Zn2Hg4SSe5 (P3m1) | MVS | electron effective mass m* 0.10 m_0